crystal & symmetry & case & theory & result \\
\hline
tetragonal MgCuTeF & #129 & - & PET-MAD-S 1.6 (machine-learned potential) & bulk modulus 71 GPa \\
SnSO4 & Pnma & holes & r2SCAN + spin-orbit coupling & Seebeck coefficient at 600 K (doping 1e+18 per cm³) 723 μV/K; Seebeck coefficient at 600 K (doping 1e+19 per cm³) 524 μV/K; Seebeck coefficient at 600 K (doping 1e+20 per cm³) 328 μV/K; Seebeck coefficient at 600 K (doping 1e+21 per cm³) 144 μV/K \\
Heusler Co$_2$HfSn & - & - & r2SCAN meta-GGA & interband ε2 (3 eV) 18; interband ε2 (5 eV) 13 \\
tetragonal Nb$_2$VPt & #131 & magnetic moments reversed on every other (100) plane & HSEsol & net magnetic moment 0.0 μB/atom \\
monoclinic C$_6$H$_6$Cl$_3$N$_3$O$_2$ & #14 & - & r2SCAN+rVV10 & electrons per atom (filled shells, N 2p) 3.9; band centre from the valence band top (filled shells, N 2p) -5.05 eV; electrons per atom (filled shells, Cl 3p) 5.0; band centre from the valence band top (filled shells, Cl 3p) -2.73 eV \\
tetragonal Ca$_2$RuZnO$_6$ & #87 & at the lattice parameters of Sr$_2$RuZnO$_6$ & DFT (PBEsol) & lowest optical phonon at the zone centre (negative if imaginary) -142.7 cm⁻¹ \\
CuZn2AlSe4 & I-42m & at 300 K & r2SCAN meta-GGA & lattice thermal conductivity 8.4 W/(m K); isotopically pure lattice thermal conductivity 8.5 W/(m K); lattice thermal conductivity in 100 nm grains 3.7 W/(m K); lattice thermal diffusivity 4.8 mm²/s; isochoric heat capacity 1.74 MJ/(m³ K); heat capacity weighted anharmonic linewidth percent of frequency 1.4 \\
monoclinic MgP$_4$ & #14 & (100) face & r2SCAN meta-GGA & surface energy 0.7 J/m2 \\
tetragonal Ti$_3$Cu$_2$ & #139 & (110) face, film thickness 4.3 Å & HISS & density of states within about 0.2 eV of the Fermi level 0.525 states/eV per atom \\
hexagonal MgNi$_2$Te$_3$ & #182 & (0001) in-plane biaxial strain of -1.6% & PBEsol+DMFT & largest lasting moment of a d shell in the paramagnet 0.221 μB; largest instantaneous moment of a d shell 1.006 μB; mass enhancement of the quasiparticles 1.567 \\
film of Fe(100) on Mo$_2$B(001) & - & - & r2SCAN+rVV10 & work of separation 5.22 J/m²; shortest distance across 2.42 Å; contact potential -1.02 eV \\
Na4B2O5 & C2/c & - & r2SCAN meta-GGA & mean on site force constant (Na) 63 N/m; mean on site force constant (B) 623 N/m; mean on site force constant (O) 321 N/m \\